huntite (CaMg$_3$(CO$_3$)$_4$)
functional: r2SCAN shifted to the HSE06 gap
long-wavelength limit of the optical refractive index n$_∞$: 1.63
optical dielectric constant: 2.64
RI at 589 nm: 1.64
long-wavelength Δn: 0.172
optical birefringence at 589 nm: 0.180
constringence: 71
observed: refractive index 1.615 (huntite, at 589 nm, single value for anisotropic crystal)

CaPd12Bi3 in P4/mmm
functional: r²SCAN
Ca-site V$_{zz}$: 0.73 ×10²¹ V/m²
Ca-site field-gradient asymmetry parameter: 0.00
absolute value of eQV_zz/h at the calcium nucleus: 0.724 MHz
highest NQR transition frequency for Ca: 0.155 MHz

rhombohedral Cs$_3$La$_3$PuO$_8$ in R-3m
functional: r²SCAN
net magnetization: 0.27 μB/atom

rhombohedral Sc$_2$PdAl$_3$ in R-3m
functional: r²SCAN
N(E$_F$): 0.63 per eV per atom

rhombohedral CuZnTi(PO$_4$)$_3$ in R3c, neutral missing zinc atom, Zn-rich
functional: r²SCAN
unrelaxed defect formation energy: 7.00 eV
net magnetic moment change Δμ: 2 μB

WP in I41/amd
functional: GGA-PBEsol
E$_{form}$: -0.12 eV/atom

cubic CoCu$_7$ in Fm-3m
functional: r²SCAN
E$_{form}$: 0.07 eV/atom

rhombohedral Cs$_{16}$OF$_{15}$ in R-3m
functional: r²SCAN
average volume per atom: 24.2 Å³ per atom

monoclinic K$_3$DyAs$_2$S$_8$ in C2/c
functional: HSE
remark: 4f levels left out
calculated band-gap energy: 2.77 eV

Na₂UF₈ in I4/mmm, no. 139, v_Na
functional: r2SCAN with HSE06 band edges
(0/+) CTL below the CBM: 4.18 eV
(-/0) CTL above the VBM: 1.42 eV
(-/0) CTL below the CBM: 3.25 eV

YZnGa in P63mc
functional: r²SCAN
modulus of rigidity (G): 64.2 GPa
Young's modulus E: 152 GPa
Poisson's ratio (μ): 0.19
D$_{calc}$: 6.22 g/cm3
incompressibility K: 79.7 GPa
universal anisotropy index A^U: 0.23

zinc-blende beryllium sulfide in F-43m
functional: GGA-PBEsol
calculated band-gap energy: 2.91 eV
observed: band gap 5.5 eV

orthorhombic ZrGaAl in Pnma
functional: r²SCAN
spectral reflectance R(λ) at 450 nm: 52 %
spectral reflectance R(λ) at 550 nm: 52 %
spectral reflectance R(λ) at 633 nm: 54 %
spectral reflectance R(λ) at 650 nm: 54 %

Sc6Zn5Al in Cmmm
functional: r²SCAN
stiffness matrix element C$_{44}$: 78.8 GPa
stiffness matrix element C$_{55}$: 80.1 GPa
stiffness matrix element C$_{66}$: 25.9 GPa

monoclinic CuBSSe in Cc
functional: HSE
calculated band-gap energy: 2.39 eV

tetragonal ZrNiBC in P4/nmm
functional: r²SCAN
superconducting T$_c$ for a Coulomb pseudopotential of 0.10: 7.0 K
superconducting T$_c$ for a Coulomb pseudopotential of 0.16: 2.8 K